DFT results

Crystal & Symmetry & System & Method & Energy of formation [eV/atom] \\
\hline
cubic Pt$_{2}$Tm & Fd$\bar{3}$m, no. 227 & - & PBE & -1.10 \\
monoclinic InAlHgSe$_{2}$Te$_{2}$ & C2, no. 5 & - & PBEsol & -0.42 \\
(Lu$_{x}$Bi$_{1-x}$)$_{2}$Sn$_{2}$O$_{7}$ (x = 0.9) & Fd$\bar{3}$m, no. 227 & configurationally random alloy & r2SCAN & -2.67 \\
Ba2La2Mn4O11 & Cmmm & - & r2SCAN+U & -2.82 \\
monoclinic Tl$_{4}$P$_{2}$O$_{7}$ & C2/c, no. 15 & - & r2SCAN & -1.81 \\
trigonal Zr$_{2}$YN$_{3}$ & P$\bar{3}$m1, no. 164 & - & r2SCAN & -1.96 \\
orthorhombic AlScGe & Cmcm, no. 63 & - & PET-OMat-S (machine-learned potential) & -0.58 \\
cubic Sc$_{3}$BBi & Pm$\bar{3}$m, no. 221 & - & r2SCAN & -0.65 \\
tetragonal Ru$_{2}$MoHf$_{3}$ & P4/mmm, no. 123 & - & r2SCAN & -0.56 \\
orthorhombic Zr$_{4}$PN$_{2}$ & Cmcm, no. 63 & - & r2SCAN & -1.57 \\
Sc6BSe5 & C2/m & - & r2SCAN & -1.70 \\
monoclinic VSn$_{2}$O$_{4}$F & P2$_{1}$, no. 4 & - & r2SCAN+rVV10 & -2.17 \\